DFT results

Formula & Symmetry & System & Method & Remark & Result & experiment \\
\hline
Co5MgTi4 & P4/mmm & - & r2SCAN & the magnetic order is undecided & largest site-resolved magnetic moment 1.41 μ_B; volume magnetization μ0M 0.28 T; absolute DOS spin polarization at EF 51 %; magnetic energy difference ΔE = E_other − EFM (lowest-energy other order) 1 meV per magnetic atom & - \\
CaPRb4 & P-3m1 & - & r2SCAN & - & atomic volume 66 Å3/atom & - \\
chalcopyrite magnesium germanium diarsenide & - & - & HSE06 & - & HSE06 conduction-band complexity factor 0.9; smallest principal electron effective mass (HSE06) 0.11 m_0; largest principal electron effective mass (HSE06) 0.12 m_0; smallest HSE06 direct gap between the first and second conduction bands near the band edge 0.22 eV; assured Nv*K* for electrons (HSE06) 0.9; assured electron density-of-states effective mass (HSE06) 0.11 m_0 & - \\
FeMoTaV & F-43m & - & r2SCAN & - & formation energy 0.0 eV atom⁻¹ & - \\
CoCrCsF6 & C2/m & - & r²SCAN+U & - & site-averaged Co spin moment (incl. induced contributions) 3 μ_B & - \\
Cd2K3O6Sb & C2/m & Mn_Sb center & HSE06 & - & (+/0) CTL above the VBM 0.45 eV; (+/0) CTL below the CBM 2.88 eV; (0/-) CTL above the VBM 0.93 eV; (0/-) CTL below the CBM 2.40 eV & - \\
AsBaGaIr2 & I4mm & - & r2SCAN & - & formation energy -0.7 eV atom⁻¹ & - \\
Mg2OS3Zr & Cm & - & HSE12s & - & computed lowest direct bandgap 3.377 eV & - \\
CoNi14Pt & Amm2 & - & r2SCAN & - & atomic volume 11 Å3/atom & - \\
Ga4Pr9 & I4/m & - & r2SCAN & - & width of the hyperbolic region 0.00 eV; mean interband ε″ (800–2500 nm) 36 & - \\
SSbZr2 & R3m & - & PBEsol & - & intrinsic resistivity at 300 K 30 μΩ cm & - \\
C3MoTaTi & P3m1 & uniaxial [0001] strain of -1% & HSEsol & - & computed bandgap energy 0.0 eV & - \\
Ca2Rh2Zn & Immm & - & r2SCAN & - & 4d-projected electron count per Rh site in the occupied bands 8.9; centre of gravity of the occupied Rh 4d states with respect to the Fermi energy -1.78 eV; 3d-projected electron count per Zn site in the occupied bands 10; centre of gravity of the occupied Zn 3d states with respect to the Fermi energy -6.91 eV & - \\
AlHf2Rh5 & Pbam & - & r2SCAN & - & DOS(EF) (with SOC) 0.54 per eV per atom; cohesive energy including spin-orbit coupling 6.25 eV atom⁻¹ & - \\
CuFe3Ni2O24P6 & R3 & - & r²SCAN+U & - & 3d-projected electron count per Cu site in the occupied bands 8.9; centre of gravity of the occupied Cu 3d states with respect to the Fermi energy -4.92 eV; 3d-projected electron count per Ni site in the occupied bands 8.1; centre of gravity of the occupied Ni 3d states with respect to the Fermi energy -2.82 eV; 3d-projected electron count per Fe site in the occupied bands 5.6; centre of gravity of the occupied Fe 3d states with respect to the Fermi energy -5.78 eV & - \\
smithite (AgAsS2) & C2/c & - & r²SCAN shifted to the HSE06 gap & - & long-wavelength refractive index 2.86; high-frequency relative permittivity 8.20; 589 nm refractive index 3.20; long-wavelength Δn 0.186; Δn at 589 nm 0.223; direct absorption onset at α = 1 μm⁻¹ 2.52 eV & refractive index 3.27 (smithite, at 589 nm, single value for biaxial crystal), size of the birefringence 0.45 (smithite, at 589 nm) \\